[PBEsol+DMFT] SrPd2SnP [I4mm], biaxially strained by +1.2% in the (001) plane: linear specific heat coefficient γ = 4.040 mJ/(mol K²)
[r2SCAN+rVV10] CsLi2Cu2Br6 [P-1]: formation energy relative to the convex hull = 35 meV per atom, atomization energy per atom = 3.10 eV per atom, total density of states (TDOS) at EF = 0.21 per eV per atom, bare linear specific-heat coefficient γb = 5.5 mJ/(mol K²), theoretical density = 4.29 g/cm³
[PBEsol+DMFT] AlB2-type chromium diboride (CrB2), biaxially strained by -1.5% in the (0001) plane: linear specific heat coefficient γ = 12.894 mJ/(mol K²) [experimental value: unstrained CrB2 (P6/mmm): Sommerfeld coefficient 13.59 mJ/(mol K²)]
[r2SCAN+rVV10] Ba2ZnSi2S7 [C2/c]: constant-volume heat capacity (Cv, 50 K) = 79 J/(mol K), constant-volume heat capacity (Cv, 100 K) = 156 J/(mol K), constant-volume heat capacity (Cv, 200 K) = 230 J/(mol K), constant-volume heat capacity (Cv, 298 K) = 262 J/(mol K), constant-volume heat capacity (Cv, 600 K) = 288 J/(mol K), constant-volume heat capacity (Cv, 1000 K) = 295 J/(mol K)
[r²SCAN] RhPtP [F-43m]: formation energy relative to the convex hull = 72 meV per atom, atomization energy per atom = 5.43 eV per atom, total density of states (TDOS) at EF = 0.70 per eV per atom, bare linear specific-heat coefficient γb = 4.98 mJ/(mol K²), theoretical density = 12.45 g/cm³, formation energy per atom including spin-orbit coupling = -0.579 eV per atom
[PBEsol+DMFT] Ta4Ru2CoCu [Amm2]: linear specific heat coefficient γ = 37.112 mJ/(mol K²)
[PET-OMAD-S (machine-learned potential)] MgY2Ag [Fm-3m]: lowest zone-center optical phonon frequency (negative if imaginary) = 75.33 cm-1, linear CTE α_avg (300 K) = 16.88 ppm/°C, Grüneisen parameter at 300 K = 1.657, Cp at 300 K = 98.64 J/(mol K), entropy at 298.15 K = 169.64 J/(mol K)
[r²SCAN] CaSc4Rh5 [P4/mmm]: formation energy relative to the convex hull = 0.0 meV per atom, atomization energy per atom = 5.48 eV per atom, total density of states (TDOS) at EF = 0.28 per eV per atom, bare linear specific-heat coefficient γb = 6.7 mJ/(mol K²), theoretical density = 7.12 g/cm³